| Crystal | Symmetry | Method | Remark | Onset of direct absorption at 1 per μm [eV] | Theoretical onset above band gap [eV] | Onset of direct absorption at 10 per μm [eV] | Direct absorption at 589 nm [per μm] | Efficiency of an ideal solar cell 0.5 μm thick by direct absorption [%] |
|---|---|---|---|---|---|---|---|---|
| Ca2Te2O7 | Cm, #8 | r2SCAN shifted to the HSE06 gap | - | 4.61 | 0.24 | 4.68 | 0.00 | 0.0 |
| Mn2TiF8 | C2/m, #12 | r2SCAN+U shifted to the HSE06 gap | - | 3.72 | 0.03 | 4.00 | 0.00 | 0.4 |
| TlIrP2S7 | C2 | r2SCAN shifted to the HSE06 gap | - | 2.87 | 0.27 | 3.31 | 0.00 | 5.6 |
| TbTmS4 | Cm, #8 | r2SCAN shifted to the HSE06 gap | 4f levels left out | 3.19 | 0.37 | 3.57 | 0.00 | 2.7 |
| Cr2O3 | R-3c | r2SCAN+U shifted to the HSE06 gap | - | 4.57 | 0.04 | 4.65 | 0.00 | 0.0 |
| Bi4V2O11 | P1 | r2SCAN shifted to the HSE06 gap+SOC | - | 3.88 | 0.09 | 4.03 | 0.00 | 0.1 |
| K2Ni(NO3)4 | Cc, #9 | r2SCAN+U shifted to the HSE06 gap | - | 5.21 | 0.25 | 6.05 | 0.00 | 0.0 |
| Ni2GeF8 | C2/m | r2SCAN+U shifted to the HSE06 gap | - | 6.27 | 0.23 | 6.57 | 0.00 | 0.0 |
| KPO3NH3 | P21/c | r2SCAN shifted to the HSE06 gap | - | 7.57 | 1.05 | 8.23 | 0.00 | 0.0 |
| BaSrGa4O8 | P-31m, #162 | r2SCAN shifted to the HSE06 gap | - | 4.66 | 0.07 | 5.60 | 0.00 | 0.0 |
| ordered Na0.8Li0.2Br | C2/m, #12 | r2SCAN+rVV10 shifted to the HSE06 gap | - | 5.59 | 0.01 | 6.32 | 0.00 | 0.0 |
| C20H10F8O4 | P-1, #2 | r2SCAN+rVV10 shifted to the HSE06 gap | - | 3.43 | 0.14 | 3.44 | 0.00 | 1.5 |
| Cs3Pr2TmS6 | C2/m | r2SCAN+rVV10 shifted to the HSE06 gap | 4f levels left out | 3.43 | 0.44 | 3.59 | 0.00 | 1.5 |
| Mn2Te3O8 | C2/c, #15 | r2SCAN+U shifted to the HSE06 gap | - | 3.86 | 0.11 | 4.61 | 0.00 | 0.2 |
| C8H12N2NiO4S | Pmc21, #26 | r2SCAN+rVV10 shifted to the HSE06 gap | - | 5.10 | 0.12 | 6.08 | 0.00 | 0.0 |
| C5H4ClGeNOS | P21/c | r2SCAN+rVV10 shifted to the HSE06 gap | - | 3.78 | 0.11 | 3.87 | 0.00 | 0.3 |